rubidium silver telluride (RbAgTe) (space group P6_3/mmc) was studied in SevenNet-l3i5 (machine-learned potential), where its volume of the unit cell equals 214.5 Å³, its number of atoms in the cell equals 6 and its volume per atom equals 35.76 Å³.
Within r2SCAN+U+rVV10, C2H14CuF8N2O4V2 (space group P-1) is found to have a volume of the unit cell of 288.1 Å³, a number of atoms in the cell of 33 and a volume per atom of 8.730 Å³.
Within r²SCAN, radium protactinium nitride (RaPaN2) (space group R-3m) is found to have a volume of the unit cell (hexagonal axes) of 229.7 Å³ and a number of atoms in the cell of 12.
Ba5OS4 (space group I4) was studied in r2SCAN+rVV10, where its volume of the unit cell (Z = 2) equals 609.2 Å³.
cesium cobalt chloride (CsCoCl4) (space group F222) was studied in r2SCAN+U, where its volume of the unit cell (Z = 4) equals 968.6 Å³.
Within r²SCAN, manganese germanide (Mn3Ge2) (space group C2/m) is found to have a volume of the unit cell (10 atoms) of 163.1 Å³ and a volume per atom of 16.31 Å³.
the W-Ni compound WNi3 (space group Cm) was studied in r²SCAN, where its volume of the unit cell (Z = 26) equals 1211 Å³.
Within r2SCAN+rVV10, cobalt hafnium silicide (Co2HfSi) (space group Pnma) is found to have a volume of the unit cell (16 atoms) of 209.9 Å³ and a volume per atom of 13.12 Å³.
C2H9N5O7 (space group P-1) was studied in r2SCAN+rVV10, where its volume of the unit cell (46 atoms) equals 374.0 Å³.
Within PET-OMAD-S (machine-learned potential), magnesium aluminum niobium carbide (MgAl2Nb6C3) (space group Cm) is found to have a volume of the unit cell of 352.8 Å³ and a number of formula units Z of 2.
antifluorite dilithium telluride was studied in PBEsol+D3(BJ), where its volume of the unit cell (12 atoms) equals 253.4 Å³.
In4Al3N7 (space group R3m) was studied in PET-MAD-S 1.6 (machine-learned potential), where its volume of the unit cell (hexagonal axes) equals 558.6 Å³ and its number of formula units Z equals 3.
Within Stillinger-Weber (force field), Cd2Zn2SeTe3 (space group Amm2) is found to have a volume of the unit cell of 471.8 Å³ and a number of formula units Z of 2.
lead mercury zinc telluride (PbHg2ZnTe4) (space group R3m) was studied in GGA-PBEsol, where its volume of the unit cell (hexagonal axes, Z = 3) equals 657.3 Å³ and its volume per atom equals 27.39 Å³.
Within r²SCAN, potassium silver antimonide (K3Ag3Sb2) (space group R-3m) is found to have a volume of the unit cell (hexagonal axes) of 746.2 Å³ and a number of atoms in the cell of 24.
Within r²SCAN, SrZnO2 (strontium zincate) (space group Pnma) is found to have a volume of the unit cell (Z = 4) of 220.2 Å³.